BeCd₂ (Amm2, #38) by PET-MAD-S 1.6 (machine-learned potential) → cell volume V 228.3 Å³, number of atoms in the cell 12, volume per atom 19.03 Å³
Ba₃NiC₆ (P6₃/m, #176) by r2SCAN+rVV10 → unit cell volume (Z = 2) 453.6 Å³, volume per atom 22.68 Å³